Computed values

- ScCuSTe (C2/m, no. 12): r²SCAN cell volume V 351.4 Å³, number of atoms in the cell 16
- SiS$_2$ (P6$_2$22, no. 180): SevenNet-l3i5 (machine-learned potential) cell volume 248.4 Å³, number of formula units Z 3
- BaSbO$_2$I (Cmcm, no. 63): r2SCAN+rVV10 volume of the conventional unit cell 483.0 Å³, number of formula units Z 4, volume per atom 24.15 Å³
- Nb$_2$Ru$_5$Si$_3$ (Cmc2$_1$, no. 36): r²SCAN unit cell volume 567.2 Å³, number of formula units Z 4
- Fe$_3$Ge$_2$O$_8$ (Cmce, no. 64): r2SCAN+U volume of the conventional unit cell (Z = 4) 567.3 Å³
- MgScPtCu (F$\bar{4}$3m, no. 216): HISS unit-cell volume (Z = 4) 264.5 Å³
- Ba$_2$SrCl$_6$ (P$\bar{6}$2m, no. 189): HSE06 unit cell volume 252.4 Å³, number of atoms in the cell 9
- Cs$_2$CaCl$_4$ (I4/mmm, no. 139): r²SCAN unit-cell volume 500.5 Å³, number of formula units Z 2, volume per atom 35.75 Å³